Computed values

tetragonal ordered Hf0.5Ti0.5O2 in I4_1/amd, #141 was studied in PET-OMat-S (machine-learned potential), where its volume of the conventional unit cell equals 296.2 Å³ and its number of atoms in the cell equals 24.
Within r²SCAN, cubic LiZnSb in F-43m, #216 is found to have a unit cell volume of 254.9 Å³ and a number of formula units Z of 4.